Computed values

Mg2Zr2(TeO6)(BO3)2 (R3) by r2SCAN → volumetric mass density 4.70 g/cm3, cohesive energy (E_coh) 6.06 eV atom⁻¹
two-layer GePSe slab by r2SCAN+rVV10 (remark: this method failed a lab check: work of separation) → work of adhesion (Wad) 0.257 J m-2
LiYPt2Ge2 (P-3m1) by r2SCAN → electron occupation of the 4d subshell per yttrium atom 2.0, DOS-weighted average of E − EF over occupied Y 4d states -2.76 eV, electron occupation of the 5d subshell per platinum atom 9.0, DOS-weighted average of E − EF over occupied Pt 5d states -3.79 eV, electron occupation of the 4s subshell per germanium atom 1.4, DOS-weighted average of E − EF over occupied Ge 4s states -9.25 eV
GdCd4O(BO3)3 (Cm) by r2SCAN → calculated band-gap energy 2.63 eV
CsReF6 (R-3) by r2SCAN → electron occupation of the 5p subshell per cesium atom 6.0, barycentre of the filled part of the Cs 5p band referenced to the valence band edge Ev -6.78 eV, electron occupation of the 5d subshell per rhenium atom 4.0, barycentre of the filled part of the Re 5d band referenced to the valence band edge Ev -5.02 eV, electron occupation of the 2p subshell per fluorine atom 5.5, barycentre of the filled part of the F 2p band referenced to the valence band edge Ev -5.10 eV
La3Y2 (R-3m), (0001)-oriented surface, film thickness 14.6 Å by LDA → electron work function 3.26 eV
body-centered tetragonal In(110) on top of orthorhombic CaMnO3(010) by r2SCAN+rVV10 (remark: this method failed a lab check: work of separation) → ideal work of separation (W_sep) 2.52 J m-2
MgCoTeO6 (P-31c) by HSE06 → calculated Eg (direct) 2.67 eV, calculated electronic band gap Eg with SOC included 2.66 eV
Ba3FeO5 (Fmmm) by HSE06 → calculated Eg (direct) 0.94 eV
BiPt3O8 (P63mc) by r2SCAN → average net Bader charge per Bi atom 2.13 e, average net Bader charge per Pt atom 1.63 e, average net Bader charge per O atom -0.88 e
A-site-ordered perovskite PrCu3Fe4O12 by r2SCAN+U shifted to the HSE06 gap (remark: 4f levels left out) → long-wavelength limit of the optical refractive index n∞ 2.78, electronic dielectric constant 7.74, n(589 nm) 3.74, photon energy hν at the 1 per micron onset of direct absorption 2.13 eV, calculated absorption edge offset above Eg 0.00 eV, photon energy hν at the 10 per micron onset of direct absorption 2.26 eV
Pt9Pd2Sb (P4/mmm), Ag_Pd, 1 in every 8 substituted by PET-MAD-S 1.6 (machine-learned potential) → substitution energy E_sub 0.11 eV